Calculated properties

Compound  Space group  Theory  Remark  Result
Zn2Rh4HfSi  P4/mmm, no. 123  DFT (r2SCAN)  metallic, and in good metals electrons carry most of the heat  electronic thermal conductivity κe at 300 K estimated using the Wiedemann-Franz law 48 W/mK; Pugh's ratio B/G 2.56; longitudinal sound velocity 5.42 km/s; speed of sound (transverse waves) 2.74 km/s; average acoustic velocity 3.08 km/s; Debye temp. 381 K; minimum lattice thermal conductivity 1.0 W/mK
ordered TiGe0.5Si0.5  P21/m, no. 11  DFT (r2SCAN)  metallic, and in good metals electrons carry most of the heat  electronic thermal conductivity κe at 300 K estimated using the Wiedemann-Franz law 27 W/mK; Pugh's ratio B/G 1.59; longitudinal sound velocity 7.09 km/s; speed of sound (transverse waves) 4.15 km/s; average acoustic velocity 4.60 km/s; Debye temp. 552 K; minimum lattice thermal conductivity 1.4 W/mK
BaMg2Pb2  P4/nmm  DFT (r2SCAN)  metallic, and in good metals electrons carry most of the heat  electronic thermal conductivity κe at 300 K estimated using the Wiedemann-Franz law 32 W/mK; Pugh's ratio B/G 1.82; longitudinal sound velocity 3.11 km/s; speed of sound (transverse waves) 1.75 km/s; average acoustic velocity 1.95 km/s; Debye temp. 186 K; minimum lattice thermal conductivity 0.38 W/mK
Zn2Pd2SrBa  P-3m1, no. 164  DFT (r2SCAN)  metallic, and in good metals electrons carry most of the heat  electronic thermal conductivity κe at 300 K estimated using the Wiedemann-Franz law 47 W/mK; Pugh's ratio B/G 2.59; longitudinal sound velocity 3.52 km/s; speed of sound (transverse waves) 1.78 km/s; average acoustic velocity 2.00 km/s; Debye temp. 203 K; minimum lattice thermal conductivity 0.46 W/mK
ZnAu7  Fm-3m, no. 225  DFT (r2SCAN)  metallic, and in good metals electrons carry most of the heat  electronic thermal conductivity κe at 300 K estimated using the Wiedemann-Franz law 56 W/mK; Pugh's ratio B/G 9.58; longitudinal sound velocity 3.12 km/s; speed of sound (transverse waves) 0.94 km/s; average acoustic velocity 1.07 km/s; Debye temp. 124 K; minimum lattice thermal conductivity 0.42 W/mK
Sc3MgO  Pm-3m  DFT (r2SCAN)  metallic, and in good metals electrons carry most of the heat  electronic thermal conductivity κe at 300 K estimated using the Wiedemann-Franz law 26 W/mK; Pugh's ratio B/G 1.33; longitudinal sound velocity 7.47 km/s; speed of sound (transverse waves) 4.58 km/s; average acoustic velocity 5.05 km/s; Debye temp. 574 K; minimum lattice thermal conductivity 1.3 W/mK
AlFeCo2  P4/mmm, no. 123  DFT (r2SCAN)  metallic, and in good metals electrons carry most of the heat  electronic contribution to the thermal conductivity (WF law, PBEsol, 300 K) 81 W/mK; Pugh's ratio B/G 1.66; longitudinal sound velocity 7.01 km/s; speed of sound (transverse waves) 4.06 km/s; average acoustic velocity 4.50 km/s; Debye temp. 595 K; minimum lattice thermal conductivity 1.7 W/mK
Ga2CaSrSi2  P63/mmc, no. 194  DFT (r2SCAN)  metallic, and in good metals electrons carry most of the heat  electronic thermal conductivity κe at 300 K estimated using the Wiedemann-Franz law 6.4 W/mK; Pugh's ratio B/G 1.29; longitudinal sound velocity 5.40 km/s; speed of sound (transverse waves) 3.34 km/s; average acoustic velocity 3.68 km/s; Debye temp. 387 K; minimum lattice thermal conductivity 0.84 W/mK
ordered ScSe0.5S0.5  P63/mmc, no. 194  DFT (r2SCAN)  metallic, and in good metals electrons carry most of the heat  electronic thermal conductivity κe at 300 K estimated using the Wiedemann-Franz law 17 W/mK; Pugh's ratio B/G 1.69; longitudinal sound velocity 6.33 km/s; speed of sound (transverse waves) 3.64 km/s; average acoustic velocity 4.04 km/s; Debye temp. 452 K; minimum lattice thermal conductivity 1.1 W/mK
TlPd5P  P4/mmm, no. 123  DFT (r2SCAN)  metallic, and in good metals electrons carry most of the heat  electronic thermal conductivity κe at 300 K estimated using the Wiedemann-Franz law 53 W/mK; Pugh's ratio B/G 2.99; longitudinal sound velocity 4.50 km/s; speed of sound (transverse waves) 2.16 km/s; average acoustic velocity 2.43 km/s; Debye temp. 288 K; minimum lattice thermal conductivity 0.78 W/mK
La2RhIn8  P4/mmm  DFT (r2SCAN)  metallic, and in good metals electrons carry most of the heat  electronic thermal conductivity κe at 300 K estimated using the Wiedemann-Franz law 35 W/mK; Pugh's ratio B/G 1.76; longitudinal sound velocity 3.84 km/s; speed of sound (transverse waves) 2.18 km/s; average acoustic velocity 2.42 km/s; Debye temp. 246 K; minimum lattice thermal conductivity 0.53 W/mK
ZnPd2  Pnma, no. 62  DFT (r2SCAN)  metallic, and in good metals electrons carry most of the heat  electronic thermal conductivity κe at 300 K estimated using the Wiedemann-Franz law 120 W/mK; Pugh's ratio B/G 3.19; longitudinal sound velocity 4.67 km/s; speed of sound (transverse waves) 2.20 km/s; average acoustic velocity 2.47 km/s; Debye temp. 303 K; minimum lattice thermal conductivity 0.86 W/mK
Al2GaIr  Cmcm, no. 63  DFT (r2SCAN)  metallic, and in good metals electrons carry most of the heat  electronic thermal conductivity κe at 300 K estimated using the Wiedemann-Franz law 22 W/mK; Pugh's ratio B/G 3.55; longitudinal sound velocity 4.70 km/s; speed of sound (transverse waves) 2.13 km/s; average acoustic velocity 2.40 km/s; Debye temp. 283 K; minimum lattice thermal conductivity 0.78 W/mK